crystal & symmetry & functional & result \\
\hline
TlGeBrI2 & Cm & DFT-PBE & volume of the unit cell (Z = 2) 456.1 Å³; volume per atom 45.61 Å³ \\
Ba4AsSe2I & P2/m & DFT (r2SCAN) & volume of the unit cell 312.1 Å³; number of formula units Z 1 \\
InBi & F-43m & DFT-PBEsol & volume of the unit cell 303.6 Å³; number of formula units Z 4; volume per atom 37.95 Å³ \\
KAg2VO4 & I-42m & DFT (r2SCAN) & volume of the unit cell 243.0 Å³; number of formula units Z 2 \\
Pd5Ge & C2/m & hybrid DFT (HSE06) & volume of the unit cell (12 atoms) 178.9 Å³ \\
In2Al2PSb3 & R3m & DFT (LDA) & volume of the unit cell (hexagonal axes) 691.5 Å³; number of formula units Z 3; volume per atom 28.81 Å³ \\
Zr4NiPd & P4/mcc & DFT (r2SCAN) & volume of the unit cell 231.1 Å³; number of atoms in the cell 12 \\
Tl4SiGe3P4 & Cm & DFT (r2SCAN) & volume of the unit cell 615.9 Å³; number of formula units Z 2; volume per atom 25.66 Å³ \\
GaInN2 & R-3m & DFT-PBE & volume of the unit cell (hexagonal axes, 12 atoms) 136.7 Å³ \\
Al2GaB2P5 & Cm & DFT (r2SCAN) & volume of the unit cell (Z = 2) 332.3 Å³ \\
B2 CuPd & Pm-3m & EAM (force field) & volume of the unit cell 27.31 Å³; number of formula units Z 1 \\
PbTe & Pm-3m & r2SCAN+SOC & volume of the unit cell (2 atoms) 63.07 Å³ \\